DFT results

Formula & Space group & Method & Real dielectric function ε_1(633 nm) & Imaginary part of the dielectric function at 633 nm \\
\hline
MgNbRu2 & Fm-3m, #225 & r²SCAN & 13 & 29 \\
AgAu14Al & P4/mmm, #123 & r²SCAN & -13 & 3.7 \\
TaNb6Mo & Cmmm, #65 & r²SCAN & -2.4 & 21 \\
Mo2GaC MAX phase & P63/mmc, #194 & r²SCAN & -2.1 & 13 \\
V4Mo5 & C2/m, #12 & r²SCAN & -1.3 & 29 \\
pyrite CuS2 & - & r²SCAN & 0.66 & 1.2 \\
CoPd7 & I4/mmm, #139 & r²SCAN & -17 & 21 \\
TaW4Ir5 & P4/mmm, #123 & r²SCAN & 9.8 & 28 \\
BaAu2Si & Pm & r²SCAN & 1.6 & 15 \\
Zr6Co23 & Fm-3m, #225 & r²SCAN & -2.4 & 26 \\
BaV2P2 & I4/mmm & r²SCAN & 2.9 & 11 \\
Y4AgZn3 & R-3m & r²SCAN & 0.23 & 15 \\
Bi2Se & P-3m1, #164 & r2SCAN+rVV10 & 30 & 32 \\
Y5TiP6 & C2/m, #12 & r²SCAN & 8.6 & 12 \\
MgHfZn3 & Cmcm, #63 & r²SCAN & -3.9 & 24 \\
Ag4ZnAl7 & P-3m1, #164 & r²SCAN & -24 & 23 \\